{"formula": "YSi5O", "sg": "R-3m", "case": "temperature: 300", "xc": "Boltzmann equation in PET-MAD, on a structure that the potential relaxed and DFT didn't", "isotropic average of the lattice thermal conductivity κl at room temperature from MLP-based BTE calculations [W/(m K)]": 20.24, "largest principal value of the lattice thermal conductivity tensor at room temperature (machine learning interatomic potential, phonon BTE) [W/(m K)]": 26.45, "κL along the lowest-κ direction at room temperature (MLIP, BTE) [W/(m K)]": 7.82, "κL anisotropy (max/min) at room temperature from the phonon BTE with an ML potential": 3.38, "MLIP-BTE average κ_lat at room temperature with no isotope scattering [W/(m K)]": 20.90, "average fractional linewidth Γ/ω at room temperature from the phonon BTE with an ML potential [%]": 0.70}
{"formula": "cubic BaTe (barium telluride)", "sg": "#225", "case": "temperature: 300, grain: 50", "xc": "Boltzmann equation in PET-MAD, on a structure that the potential relaxed and DFT didn't", "isotropic average of the lattice thermal conductivity κl at room temperature from MLP-based BTE calculations [W/(m K)]": 7.84, "largest principal value of the lattice thermal conductivity tensor at room temperature (machine learning interatomic potential, phonon BTE) [W/(m K)]": 7.84, "κL along the lowest-κ direction at room temperature (MLIP, BTE) [W/(m K)]": 7.84, "κL anisotropy (max/min) at room temperature from the phonon BTE with an ML potential": 1.00, "MLIP-BTE average κ_lat at room temperature with no isotope scattering [W/(m K)]": 8.00, "average fractional linewidth Γ/ω at room temperature from the phonon BTE with an ML potential [%]": 1.11}